AlNb6Te in #200 / r²SCAN / lightness (L*): 79 / a* (CIELAB colour): 2 / CIELAB b*: -1 / CIELAB chroma: 2